DFT results

HISS+SOC gives the Zn-Au-Al compound ZnAu₂Al (space group P6₃/mmc, hexagonal) (with the lattice vectors of MgAu₂Al) a density of states within about 0.2 eV of the Fermi level of 0.174 states/eV per atom.
r²SCAN shifted to the HSE06 gap+SOC predicts that MgCs₂I₂Br₂ (space group I4/mmm, tetragonal) has a refractive index at 589 nm (across c) of 1.84 and a refractive index at 589 nm (along c) of 1.81.
HSE predicts that the Ba-Zr-Co compound BaZrCo₂ (space group P4/mmm, tetragonal) has a net magnetic moment of 0.53 μB per atom.
r²SCAN gives iridium-193 Mössbauer spectra of rubidium platinum iridium oxide RbPtIrO₆ (space group P312, trigonal) an isomer shift against Ir metal (Ir) of 0.93 mm/s.
Experiment gives AuSb2 (Pa-3) a density of 9.91 g/cm³ (aurostibite, calculated from X-ray cell). optB86b-vdW gives the gold antimonide AuSb₂ (space group Pa3̄, cubic) a density of 9.54 g/cm³, an energy above competing phases of -31 meV/atom and a states at Fermi level of 0.45 per eV per atom.
r²SCAN gives I substituting for S in Mg2SSe (space group I-42d) (25% I) a lattice constant a of 5.916 Å, a lattice constant c of 11.79 Å, a mean distance from the doped site to its 4 nearest neighbours of 2.989 Å and a change in volume per atom of 5.603 %.
HSE gives the actinium gallium fluoride AcGaF₆ (space group R3̄m, rhombohedral) a computed band gap of 8.61 eV.
r²SCAN gives Pd2PtCu (space group Cmmm) an interband ε2 (3 eV) of 9.1 and an interband ε2 (5 eV) of 4.8.
r²SCAN predicts that Pt2CuB (space group Cmcm) has a formation energy of -0.26 eV per atom.
r²SCAN+U+rVV10 gives CoSeO₄·5H₂O (space group P1̄, triclinic) a nearest neighbours (H–O) of 0.97 Å, a nearest neighbours (Se–O) of 1.64 Å and a nearest neighbours (Co–O) of 2.02 Å.
r²SCAN+rVV10 and r²SCAN predicts that GaInAg₂Te₂Se₂ (space group C2, monoclinic) has a largest shear thickness coupling k2 of 2.8 %, a largest clamped film e31f of 0.26 C/m² and a largest harvesting figure of 0.6 GPa.
HSE03 gives the scandium bismuth telluride Sc₃BiTe₂ (space group I4/mmm, tetragonal) a computed band gap of 0.00 eV.
r²SCAN gives the potassium lithium scandium bromide K₂LiScBr₆ (space group Fm3̄m, cubic) a r2SCAN gap without the coupling of 3.37 eV.
r²SCAN predicts that the Ir-Pd-In compound IrPd₄In₅ (space group Cmmm, orthorhombic) has a density of 11.45 g/cm³, a cohesive energy of 4.03 eV/atom and a states at Fermi level of 0.35 per eV per atom.
HSE predicts that AlP(110) with a Si₃Ge(112) [diamond structure (110)] overlayer (remark: not checked against measurements) has a valence offset (film less substrate) of 1.34 eV and a conduction offset (film less substrate) of -0.08 eV.
r²SCAN gives the Mg-Ga-Al compound Mg₅Ga₄Al₄ (space group I4/m, tetragonal) a permittivity at 633 nm (ε1) of -14 and a permittivity at 633 nm (ε2) of 38.
r²SCAN+rVV10 with HSE06 band edges gives the F_S defect in InLaGeS₄ (space group P2₁, monoclinic) (2a site at x = 0.01, y = 0.26, z = 0.78, growth conditions giving the lowest defect formation energy) a formation energy with Fermi level in mid gap of 1.07 eV.
HSE predicts that Sr₄As₂O (space group I4/mmm, tetragonal) has a computed band gap of 1.83 eV.
r²SCAN+rVV10 gives Rb2CaCdP2 (space group Ibam) a hole mass (along a) of 0.68 m_e, a hole mass (along c) of 2.0 m_e and a hole mass (along b) of 8.2 m_e.
r²SCAN gives the cesium uranium oxide Cs₄UO₅ (space group I4/m, tetragonal) an energy above hull of 81 meV/atom, a cohesive energy of 4.57 eV/atom, a density of 5.96 g/cm³ and a formation energy with spin-orbit coupling of -2.354 eV/atom.
r²SCAN gives the Ru-Co-Al compound RuCo₄Al₅ (space group Cmmm, orthorhombic) a longest distance from Ru to its first shell of neighbours of 2.516 Å.
BEEF-vdW gives Na5PO4Te (space group P4/nmm) a volume of 19.5 Å³ per atom.
GGA-PBEsol gives the Mo-Ir-Pt-Ag compound Mo₄Ir₂PtAg (space group Pmm2, orthorhombic) a volume of 14.8 Å³ per atom.
r²SCAN+rVV10 gives Ba₂SnO₄(001) with a Cu₂ZnGeTe₄(001) overlayer a work of separation of 0.93 J/m², a shortest distance across of 1.86 Å and an interface dipole of 2.91 eV.